| Crystal | Symmetry | Functional | Result |
|---|---|---|---|
| Co3Si | Cmcm, orthorhombic | r²SCAN | conventional cell volume (16 atoms) 167.8 Å³; volume per atom 10.49 Å³ |
| Ga | Cmce, orthorhombic | PET-OMAD-S (machine-learned potential) | volume of the unit cell 152.6 Å³; number of atoms in the cell 8 |
| Si4ONH13 | P1, triclinic | r2SCAN+D4 | unit cell volume 219.5 Å³; number of atoms in the cell 19 |
| SnGeSi2O8 | C2/m, monoclinic | r²SCAN | conventional cell volume 220.6 Å³; number of formula units Z 2 |
| GeSi3C4 | P3m1, trigonal | optB88-vdW | unit cell volume 89.00 Å³; number of formula units Z 1; volume per atom 11.13 Å³ |
| Mg7In5 | P4/mmm, tetragonal | r²SCAN | cell volume V 271.0 Å³; number of atoms in the cell 12; volume per atom 22.58 Å³ |
| Ni3Mn2Nb(PO4)6 | P1 | r2SCAN+U | unit cell volume 433.8 Å³; number of formula units Z 1 |
| NdRhSi | I4_1md, tetragonal | r²SCAN | unit cell volume 250.9 Å³; number of formula units Z 4 |